Simulation summary

Q: What does r²SCAN+D3(BJ) give for zinc-blende MgSe (F-43m) (+1.2% biaxial strain in the (111) plane)?
A: The calculated smallest direct gap is 3.250 eV.
As measured, unstrained MgSe (zincblende, F-43m) has a band gap of 4.0 eV.

Q: What does r2SCAN meta-GGA give for Ti<sub>4</sub>AuAlC<sub>2</sub> (P-6m2, no. 187)?
A: The mean Bader basin volume (Ti) is 9.7 Å³, the mean Bader basin volume (Au) is 23.6 Å³, the mean Bader basin volume (Al) is 22.4 Å³ and the mean Bader basin volume (C) is 13.0 Å³.

Q: What does BEEF-vdW give for VMo3B4 (Pm)?
A: The density of states within about 0.4 eV of the Fermi level is 0.512 states/eV per atom.

Q: What does r2SCAN meta-GGA give for HfTiSnO6 (P42nm) (at 600 K)?
A: The frequency below which heat is carried (50%) is 71 cm-1 and the frequency below which heat is carried (90%) is 232 cm-1.

Task: estimate the r2SCAN meta-GGA result for ScMg<sub>2</sub>Sn<sub>2</sub> (Cmcm, no. 63).
Answer: elastic constant (C44) 39.2 GPa, elastic constant (C55) 52.7 GPa and elastic constant (C66) 41.2 GPa

Q: What does r²SCAN+rVV10 give for C<sub>12</sub>H<sub>22</sub>N<sub>4</sub>O<sub>2</sub> (Fdd2, no. 43)?
A: The field gradient Vzz (O) is -12.7 ×10²¹ V/m², the field gradient's asymmetry (O) is 0.46, the quadrupole coupling size (O) is 7.86 MHz and the highest NQR line (O) is 2.27 MHz.

Q: What does SOGGA11 give for V<sub>6</sub>InSb (Pm-3, no. 200)?
A: The volume is 16.0 Å³ per atom.

Task: estimate the r2SCAN meta-GGA result for Cu<sub>2</sub>SnO<sub>3</sub> (Imm2, no. 44).
Answer: states at the Fermi level 0.18 per eV per atom

Q: What does r2SCAN meta-GGA give for Au<sub>8</sub>GaAl<sub>2</sub> (C2/m, no. 12)?
A: The unscreened plasma energy of free electrons is 5.68 eV, the least unscreened plasma energy over polarisations is 5.00 eV, the plasmonic quality −ε1/ε2 at 633 nm is 0.51, the sunlight absorbed by an opaque piece is 30 %, the daylight through a 10 nm film is 20 % and the width of hyperbolic range is 0.00 eV.

Task: estimate the r2SCAN meta-GGA result for LuCuSi (P6<sub>3</sub>/mmc, no. 194).
Answer: interband ε2 (3 eV) 7.1 and interband ε2 (5 eV) 11

Task: estimate the r²SCAN+rVV10 result for CdP<sub>15</sub> (P-1, no. 2).
Answer: plasma frequency 1.12 eV, rms Fermi velocity 1.84 ×10⁵ m/s, resistivity times mean free path 83.0 ×10⁻¹⁶ Ω m², lowest plasma frequency 0.89 eV, highest plasma frequency 1.35 eV and resistivity times mean free path along best axis 64.1 ×10⁻¹⁶ Ω m²

Q: What does Boltzmann equation in r²SCAN+rVV10 give for Gd2CoIrB4 (P21/m) (temperature: 300) (remark: without scattering by spins)?
A: The mean lattice thermal conductivity in r2SCAN with dispersion forces at 300 K is 17.2 W/(m K), the lattice thermal conductivity in its worst direction at 300 K by the Boltzmann equation in r2SCAN is 14.56 W/(m K) and the ratio of the best direction's lattice thermal conductivity to the worst's at 300 K by the Boltzmann equation in r2SCAN is 1.34.

Q: What does r2SCAN meta-GGA give for Ag<sub>2</sub>AlBS<sub>4</sub> (I-4, no. 82) (remark: signs depend on the cell's orientation)?
A: The piezoelectric strain coefficient (d14) is 17.4 pC/N, the piezoelectric strain coefficient (d15) is -3.4 pC/N, the piezoelectric strain coefficient (d31) is -3.2 pC/N and the piezoelectric strain coefficient (d36) is 1.0 pC/N.

Q: What does HSE06 hybrid DFT give for ScCoNiP<sub>2</sub> (I-4m2, no. 119)?
A: The calculated band gap is 0.00 eV.

Q: What does dielectric-dependent PBE0 give for a-La<sub>0.6</sub>Ga<sub>0.4</sub>O<sub>1.5</sub> on a silicon substrate (remark: a learned potential made the glass; this method failed its lab check)?
A: The calculated insulator gap is 5.359 eV.

Q: What does HSE06 hybrid DFT give for BiFeO<sub>3</sub> (P2<sub>1</sub>, no. 4)?
A: The magnetic moment is 0.00 μB per atom.
Measurements on BiFeO3 (perovskite) find a saturation moment per atom of 0.01 μB (in a saturating field, 5 K, weak ferromagnetism of canted antiferromagnet, epitaxial film, SQUID magnetometry).

Q: What does r²SCAN with spin–orbit coupling give for ErAgS<sub>2</sub> (I4<sub>1</sub>md, no. 109)?
A: The undoped Seebeck coefficient (900 K) is -146 μV/K.

Q: What does r²SCAN+rVV10 with HSE06 band edges give for Pm-3n Mo3Ga(111) on P-3m1 La2O3(0001) (remark: this method failed a lab check: a barrier's change between two metals on one substrate)?
A: The electron barrier is 1.43 eV and the hole barrier is 3.85 eV.

Q: What does r2SCAN meta-GGA give for MgHfIr<sub>2</sub> (P4/mmm, no. 123)?
A: The mean Bader charge (Mg) is 1.63 e, the mean Bader charge (Hf) is 1.79 e and the mean Bader charge (Ir) is -1.71 e.

Task: estimate the HSE06 hybrid DFT result for the (110) surface of AlNbO4 (I41md) (9.1 Å film).
Answer: surface energy 0.90 J/m²

Task: estimate the r2SCAN meta-GGA result for Sc6Pd2In (Immm).
Answer: colour CIELAB (L*) 78, colour CIELAB (a*) 1, colour CIELAB (b*) 8 and colour CIELAB (C*) 8

Task: estimate the r2SCAN meta-GGA result for Hf<sub>3</sub>NiPd<sub>2</sub>GaAl<sub>2</sub> (Amm2, no. 38).
Answer: formation energy -0.73 eV per atom

Task: estimate the r²SCAN+rVV10 result for AuAsTe (Cm, no. 8).
Answer: elastic constant (C11) 110 GPa, elastic constant (C12) 4.3 GPa, elastic constant (C13) 39.5 GPa, elastic constant (C22) 85.6 GPa, elastic constant (C23) 6.4 GPa and elastic constant (C33) 82.1 GPa

Task: estimate the r2SCAN meta-GGA result for YSc<sub>5</sub>Zn<sub>4</sub> (P4/mmm, no. 123) (remark: metallic, and in good metals electrons carry most of the heat).
Answer: bulk over shear modulus 1.59, longitudinal sound speed 5.22 km/s, transverse sound speed 3.05 km/s, mean sound speed 3.39 km/s, Debye temperature 368 K and minimum lattice thermal conductivity 0.84 W/(m K)